- tetragonal Ag$_{2}$Fe$_{2}$O$_{5}$Se$_{2}$Sr$_{3}$ (I4/mmm, No. 139): r2SCAN rms thermal displacement of O atoms parallel to c at 298 K 0.107 Å, O RMS displacement ⊥ c at 298 K 0.095 Å, rms thermal displacement of Se atoms parallel to c at 298 K 0.097 Å, Se RMS displacement ⊥ c at 298 K 0.094 Å
- tetragonal Ru$_{4}$Co$_{5}$ intermetallic (I4/mmm, No. 139): LDA net magnetization 0.15 μ_B/atom
- monoclinic La$_{2}$P$_{2}$SSc$_{4}$ (Cm, No. 8): LDA near-Fermi-level density of states (DOS, window half-width ≈ 0.2 eV) 0.972 states/eV per atom
- orthorhombic ZrTi intermetallic (Pmma, No. 51): r2SCAN density ρ 5.67 g cm⁻³, cohesive energy per atom 5.14 eV per atom, electronic density of states at the Fermi level N(E$_{F}$) 0.905 per eV per atom
- amorphous LaAlO3, interstitial Ag, mean over sites: HSE06 (remark: this method failed its lab check; a learned potential made the glass) acceptor ionization energy (0/-) 3.69 eV, (0/-) defect level below the bottom of the conduction band 1.58 eV, (+/-) defect level above the top of the valence band 3.89 eV, (+/-) defect level below the bottom of the conduction band 1.38 eV
- CsRuBr₆ (F4̄3m): r2SCAN+rVV10 Cs-site V$_{zz}$ 0.00 ×10²¹ V/m², Ru-site V$_{zz}$ -0.16 ×10²¹ V/m², asymmetry parameter of the electric field gradient at Ru 0.00, magnitude of C$_{Q}$(Ru) 1.78 MHz, position of the highest-frequency peak in the ruthenium NQR spectrum 0.534 MHz, Br-site V$_{zz}$ 41.5 ×10²¹ V/m²
- NiAs-type nickel polonide, neutral $\mathrm{Po_{i}}$, supercell of 32 atoms, under nickel-rich conditions: LDA (remark: doubtful: it includes the strain energy of another functional's geometry) ΔE$_{f}$ 4.99 eV
- orthorhombic BaCdO$_{2}$ (barium cadmium oxide) (Fdd2, No. 43): r2SCAN formation energy -1.98 eV per atom
- CuIn$_{0.9}$Al$_{0.1}$Te$_{2}$ (I$\bar{4}$2d, No. 122), random mixed crystal: r2SCAN+rVV10 ⟨d$_{NN}$(In–Te)⟩ 2.81 Å, ⟨d$_{NN}$(Al–Te)⟩ 2.65 Å
- cubic CaIn$_{7}$ intermetallic (Fm$\bar{3}$m, No. 225): r2SCAN, harmonic max. phonon freq. (r2SCAN) 183 cm^-1, DFT (r2SCAN) frequency of the lowest-lying period-doubling lattice mode (imaginary taken as negative) 22 cm^-1, upper-to-lower edge frequency ratio of the lowest phonon band gap (r2SCAN, 1 if no gap) 1.58, C$_{V}$ per unit volume at 298 K (r²SCAN, harmonic) 1.56 MJ/(m³·K)
- Lu2C3N6 (R-3c): PBEsol lowest optical phonon frequency at Γ (imaginary shown as negative) 53.15 cm^-1, average high-frequency dielectric constant 3.949, static refractive index n(0) averaged over directions 1.987, optical anisotropy Δn (n$_{e}$ − n$_{o}$) 0.614
- Cs3Y2PaS6 (C2/m): r2SCAN+rVV10 DOS at the Fermi level (SOC included) 0.46 per eV per atom
- Ta$_{2}$N(10$\bar{1}$0) on MgNb$_{2}$O$_{6}$(110): r2SCAN+rVV10 shortest interfacial contact distance 1.92 Å, dipole potential step across the interface 0.46 eV
- Prussian blue analogue C$_{6}$CdN$_{6}$Pd: HSE06 calculated direct band gap 5.97 eV, calculated band-gap energy (incl. SOC) 5.79 eV
- Zr3Ge2 (P4/mbm): r2SCAN second-order elastic constant C$_{11}$ 260 GPa, second-order elastic constant C$_{12}$ 62.0 GPa, second-order elastic constant C$_{13}$ 84.0 GPa, second-order elastic constant C$_{33}$ 198 GPa, second-order elastic constant C$_{44}$ 98.1 GPa, second-order elastic constant C$_{66}$ 75.3 GPa
- LaSc3Te6 (P21/m): r2SCAN+rVV10 shifted to the HSE06 gap real part of the refractive index at 589 nm with the electric field 41° off the a axis 3.97, refractive index n along [010] at λ = 589 nm 4.25, principal refractive index at 589 nm (axis inclined 22° to c) 4.37
- orthorhombic NaCuUS$_{3}$ (sodium copper uranium sulfide) (Cmcm, No. 63): r2SCAN site-projected magnetic moment of Cu -0.05 μ_B, site-projected magnetic moment of U 1.94 μ_B
- Hf2ZrNiIr2Al3 (Amm2): r2SCAN DOS at the Fermi level (SOC included) 0.43 per eV per atom, cohesive energy with SOC 5.99 eV per atom
- orthorhombic BaCaZnP$_{2}$ (barium calcium zinc phosphide) (Cmc2$_{1}$, No. 36): PBEsol formation energy -1.01 eV per atom
- WN(10$\bar{1}$0) on Sr$_{3}$P$_{4}$(110): r2SCAN+rVV10 shortest interfacial contact distance 2.27 Å, dipole potential step across the interface 1.93 eV
- wurtzite gallium nitride, $\mathrm{Mn_{Ga}}$-$\mathrm{F_{i}}$: HSE06 (remark: Mn_Ga–F_i can rearrange into a lower defect) (2+/+) defect level above the top of the valence band 0.14 eV, (2+/+) defect level below the bottom of the conduction band 3.06 eV, (+/0) defect level above the top of the valence band 0.48 eV, donor ionization energy (+/0) 2.71 eV, acceptor ionization energy (0/-) 1.08 eV, (0/-) defect level below the bottom of the conduction band 2.12 eV
- In$_{0.6875}$Al$_{0.3125}$As$_{0.75}$Sb$_{0.25}$/Al$_{0.75}$Ga$_{0.25}$Sb, strained to GaSb (001): HSE06 with spin–orbit coupling E$_{c}$(Al$_{0.75}$Ga$_{0.25}$Sb) - E$_{c}$(In$_{0.6875}$Al$_{0.3125}$As$_{0.75}$Sb$_{0.25}$) 0.933 eV, E$_{v}$(In$_{0.6875}$Al$_{0.3125}$As$_{0.75}$Sb$_{0.25}$) - E$_{v}$(Al$_{0.75}$Ga$_{0.25}$Sb) -0.188 eV, calculated energy gap of In$_{0.6875}$Al$_{0.3125}$As$_{0.75}$Sb$_{0.25}$ 0.605 eV, calculated energy gap of Al$_{0.75}$Ga$_{0.25}$Sb 1.350 eV
- triclinic I$_{5}$IrTe$_{8}$ (P$\bar{1}$, No. 2): r2SCAN+rVV10 electron density-of-states effective mass 0.71 mₑ, conduction-band effective DOS at 300 K 1.5e+19 cm^-3, ΔE to next CB 0.23 eV, valence-band hole effective mass 1.6 mₑ, valence-band density-of-states effective mass 4.2 mₑ, VB effective density of states at 300 K 2.1e+20 cm^-3
- monoclinic HfZr$_{4}$Ru intermetallic (C2/m, No. 12): r2SCAN mean Bader effective charge Q$_{B}$ of Hf 0.53 e, mean Bader effective charge Q$_{B}$ of Zr 0.49 e, mean Bader effective charge Q$_{B}$ of Ru -2.48 e
- tetragonal Cs$_{8}$Au$_{5}$H (cesium gold hydride) (I$\bar{4}$, No. 82): r2SCAN DOS at the Fermi level (SOC included) 0.92 per eV per atom
- orthorhombic LaBiF$_{6}$ (lanthanum bismuth fluoride) (Amm2, No. 38): r2SCAN m$_{h}$* along a 1.2 mₑ, b-axis hole effective mass 4.2 mₑ, hole effective mass along the c axis 5.2 mₑ
- KIn(SO4)2 (C2/m): HSE06 calculated bandgap energy 6.01 eV
- MgHgZn2Se4 (I-42m), holes: HSE06 with spin–orbit coupling maximum S²σ/τ at 600 K for abs(S) ≥ 100 μV/K 27 ×10¹⁰ W/(m K² s)
- ZrIr$_{2}$/Si(111) Schottky junction: r2SCAN interfacial energy γ -0.08 J/m2
- tetragonal La$_{2}$AuGa$_{12}$ intermetallic (P4/nbm, No. 125): r2SCAN free-carrier plasma frequency 3.64 eV, root-mean-square Fermi velocity 6.28 ×10⁵ m/s, electrical resistivity times electron MFP 25.9 ×10⁻¹⁶ Ω m², ħω_p,min 2.58 eV, plasma frequency along the direction where it is highest 4.07 eV, ρλ along the most favorable axis 21.3 ×10⁻¹⁶ Ω m²
- tetragonal CoRh$_{5}$Ir$_{2}$ intermetallic (I4/mmm, No. 139): r2SCAN DOS at the Fermi level (SOC included) 1.02 per eV per atom, cohesive energy with SOC 5.45 eV per atom
- tetragonal BaFS$_{2}$Y (P4/mmm, No. 123), n-type conduction: r2SCAN with spin–orbit coupling S at carrier concentration 1e+18 cm⁻³ and T = 600 K -498 μV/K, S at carrier concentration 1e+19 cm⁻³ and T = 600 K -302 μV/K, S at carrier concentration 1e+20 cm⁻³ and T = 600 K -129 μV/K